First-principles data

lithium rhodium fluoride (Li3RhF6) [R-3, no. 148] was studied in r2SCAN, where its bulk-to-shear modulus ratio equals 2.60, its longitudinal elastic wave velocity (vl) equals 4.79 km/s, its transverse sound velocity equals 2.41 km/s, its mean acoustic wave velocity equals 2.71 km/s, its θ_Debye equals 368 K and its κ_min equals 1.1 W/(m·K).
Within r2SCAN, barium gallium nitride (Ba3Ga3N5) [C2/c, no. 15] is found to have a bulk-to-shear modulus ratio of 2.74, a longitudinal elastic wave velocity (vl) of 4.60 km/s, a transverse sound velocity of 2.28 km/s, a mean acoustic wave velocity of 2.56 km/s, a θ_Debye of 294 K and a κ_min of 0.76 W/(m·K).